Li5Ni2O2F5 in I4/mmm by Boltzmann equation in r²SCAN+U (remark: without scattering by spins) → r2SCAN+U Boltzmann-transport phonon thermal conductivity anisotropy factor (highest/lowest direction) at T = 300 K 1.33, minimum over directions of the lattice thermal conductivity κl at 300 K from Boltzmann transport using r2SCAN with a Hubbard U correction 6.02 W m-1 K-1, r2SCAN+U direction-averaged lattice thermal conductivity κL at 300 K 7.36 W m-1 K-1